Calculated properties

DFT (r2SCAN) run on TaTi3Co12 in Immm, at 1.5 GPa (remark: doubtful) finished: N(E) within ~0.4 eV of E_F = 0.795 states/eV per atom, DOS spin polarization near E_F = -66.32 %, maximum site-projected spin moment = 1.564 Bohr magnetons
MGGAC run on CrRh₃ intermetallic in Pm3̄m, point defect Cd_Cr, site fraction 1/8 finished: N(E) within ~0.4 eV of E_F = 0.954 states/eV per atom, DOS spin polarization near E_F = 22.89 %, net spin magnetisation per cell = 13.33 Bohr magnetons, maximum site-projected spin moment = 3.010 Bohr magnetons
DFT (r2SCAN) run on Pt₂SbSe₃ in P3̄ finished: N(E) within ~0.4 eV of E_F = 0.372 states/eV per atom
SOGGA11 run on Y₄Ni₂InSn₄ intermetallic in P1̄ finished: N(E) within ~0.4 eV of E_F = 0.478 states/eV per atom